Calculated properties

amorphous GeSiSe (atomic ratio Ge:Si:Se = 5:15:80) by r²SCAN+rVV10 (remark: a learned potential made the glass) => vibrational entropy at 300 K 4.74 k_B per atom, zero-point energy 32.2 meV/atom
Ti2S (P-3m1) by PBEsol => lowest optical phonon at the zone centre (negative if imaginary) 179.8 cm⁻¹, mean linear thermal expansion coefficient at 300 K 7.902 10⁻⁶/K, thermal expansion coefficient across the c axis at 300 K 5.834 10⁻⁶/K, thermal expansion coefficient along the c axis at 300 K 12.04 10⁻⁶/K, mean Grüneisen parameter at 300 K 1.324, heat capacity at constant pressure at 300 K 67.02 J/(mol K); vs expt.: Ti2S (η): linear thermal expansion coefficient 10.5 10⁻⁶/K (293 K)
MgPt5As (P4/mmm) by r2SCAN => vibrational entropy (50 K) 33.6 J/(mol K), vibrational entropy (100 K) 99.4 J/(mol K), vibrational entropy (200 K) 197.4 J/(mol K), vibrational entropy (298 K) 262.5 J/(mol K), vibrational entropy (600 K) 381.5 J/(mol K), vibrational entropy (1000 K) 469.7 J/(mol K)
V2FeRh3 (Cmmm) by r2SCAN => energy above hull 0.0 meV/atom, cohesive energy 5.44 eV/atom, states at Fermi level 0.60 per eV per atom, unenhanced Sommerfeld coefficient 8.40 mJ/(mol K²), density 9.67 g/cm³
TaWMo (P3m1) by r2SCAN => energy above hull 61 meV/atom, cohesive energy 7.29 eV/atom, states at Fermi level 0.43 per eV per atom, unenhanced Sommerfeld coefficient 3.03 mJ/(mol K²), density 15.56 g/cm³, formation energy with spin-orbit coupling -0.101 eV/atom
Fe4Co3PtB4 (Amm2) by PBEsol+DMFT => electronic heat capacity coefficient γ 160.6 mJ/(mol K²)
Pr3Os4Ge13 (Pm-3n) by r2SCAN (remark: 4f levels left out) => energy above hull 81 meV/atom, states at Fermi level 0.43 per eV per atom, unenhanced Sommerfeld coefficient 20.2 mJ/(mol K²), density 9.22 g/cm³, formation energy with spin-orbit coupling -0.308 eV/atom
CaNbNO2 (P4mm) by PBEsol => lowest optical phonon at the zone centre (negative if imaginary) 126.6 cm⁻¹, mean electronic relative permittivity 5.399, mean Grüneisen parameter at 300 K 0.261, heat capacity at constant pressure at 300 K 97.75 J/(mol K), entropy at 298.15 K 108.90 J/(mol K), long-wavelength refractive index (mean over directions) 2.324
SrPdAuSn2 (P4/nmm) by r2SCAN => energy above hull 22 meV/atom, cohesive energy 3.84 eV/atom, states at Fermi level 0.45 per eV per atom, unenhanced Sommerfeld coefficient 5.30 mJ/(mol K²), density 8.66 g/cm³, formation energy with spin-orbit coupling -0.669 eV/atom
ordered TiGa0.5Al0.5 (P4/mmm) by r2SCAN => energy above hull 8 meV/atom, cohesive energy 4.44 eV/atom, states at Fermi level 0.69 per eV per atom, unenhanced Sommerfeld coefficient 3.26 mJ/(mol K²), density 5.09 g/cm³
Pd4Cu2Au5 (C2/m) by r2SCAN => energy above hull 98 meV/atom, cohesive energy 3.79 eV/atom, states at Fermi level 0.41 per eV per atom, unenhanced Sommerfeld coefficient 10.6 mJ/(mol K²), density 14.59 g/cm³, formation energy with spin-orbit coupling -0.037 eV/atom
Sc2NiB6 (Pbam) by r2SCAN => energy above hull 0.0 meV/atom, cohesive energy 6.25 eV/atom, states at Fermi level 0.33 per eV per atom, unenhanced Sommerfeld coefficient 7.02 mJ/(mol K²), density 4.30 g/cm³
HfRu2Si (Fm-3m) by PBEsol => lowest optical phonon at the zone centre (negative if imaginary) 195.2 cm⁻¹, mean linear thermal expansion coefficient at 300 K 6.792 10⁻⁶/K, mean Grüneisen parameter at 300 K 1.925, heat capacity at constant pressure at 300 K 92.68 J/(mol K), entropy at 298.15 K 111.44 J/(mol K)
Sr4CrRe2O12 (R-3m) by r²SCAN+U => energy above hull 0.0 meV/atom, states at Fermi level 0.20 per eV per atom, unenhanced Sommerfeld coefficient 8.9 mJ/(mol K²), density 6.87 g/cm³, formation energy with spin-orbit coupling -2.667 eV/atom
ordered PtSb0.5As0.5 (P3m1) by r2SCAN => energy above hull 95 meV/atom, cohesive energy 4.56 eV/atom, states at Fermi level 0.37 per eV per atom, unenhanced Sommerfeld coefficient 1.76 mJ/(mol K²), density 11.36 g/cm³, formation energy with spin-orbit coupling -0.344 eV/atom
Zr8CoPd3 (P4/mmm), on the lattice of Ti8CoPd3 by PBEsol+DMFT => electronic heat capacity coefficient γ 25.97 mJ/(mol K²)
RuIrSi2 (Cm) by r2SCAN => energy above hull 100 meV/atom, cohesive energy 6.28 eV/atom, states at Fermi level 0.30 per eV per atom, unenhanced Sommerfeld coefficient 2.80 mJ/(mol K²), density 11.22 g/cm³, formation energy with spin-orbit coupling -0.581 eV/atom
SrIn2SnO6 (R-3) by r2SCAN => vibrational entropy (50 K) 17 J/(mol K), vibrational entropy (100 K) 57 J/(mol K), vibrational entropy (200 K) 140 J/(mol K), vibrational entropy (298 K) 212 J/(mol K), vibrational entropy (600 K) 366 J/(mol K), vibrational entropy (1000 K) 489 J/(mol K)
MnFeB8 (P2/m) by PBEsol+DMFT => electronic heat capacity coefficient γ 15.58 mJ/(mol K²)
LiLaZn2Ge2 (P-3m1) by r2SCAN => energy above hull 0.0 meV/atom, cohesive energy 3.30 eV/atom, states at Fermi level 0.10 per eV per atom, unenhanced Sommerfeld coefficient 1.44 mJ/(mol K²), density 6.14 g/cm³
Ti5Si4 (P41212) by r2SCAN => isochoric heat capacity (50 K) 17.1 J/(mol K), isochoric heat capacity (100 K) 78.3 J/(mol K), isochoric heat capacity (200 K) 160.2 J/(mol K), isochoric heat capacity (298 K) 190.8 J/(mol K), isochoric heat capacity (600 K) 215.1 J/(mol K), isochoric heat capacity (1000 K) 221.4 J/(mol K)
Ti6Ni5Rh (C2/m) by r2SCAN => energy above hull 46 meV/atom, cohesive energy 5.17 eV/atom, states at Fermi level 0.96 per eV per atom, unenhanced Sommerfeld coefficient 27.1 mJ/(mol K²), density 6.98 g/cm³
Sr2CaS3 (P-3m1) by PBEsol => lowest optical phonon at the zone centre (negative if imaginary) 92.54 cm⁻¹, mean linear thermal expansion coefficient at 300 K 13.35 10⁻⁶/K, thermal expansion coefficient across the c axis at 300 K 13.41 10⁻⁶/K, thermal expansion coefficient along the c axis at 300 K 13.21 10⁻⁶/K, mean Grüneisen parameter at 300 K 1.443, heat capacity at constant pressure at 300 K 143.16 J/(mol K)
Ta7Co (Pm-3) by PBEsol+DMFT => electronic heat capacity coefficient γ 23.680 mJ/(mol K²)